| compound | space group | functional | result |
|---|---|---|---|
| double perovskite Sr2YIrO6 | P2_1/c | r2SCAN | states at the Fermi level 0.32 per eV per atom |
| Y2GaBi | Cmcm | r²SCAN+rVV10 | nearest neighbours (Ga–Ga) 2.70 Å; nearest neighbours (Y–Bi) 3.05 Å |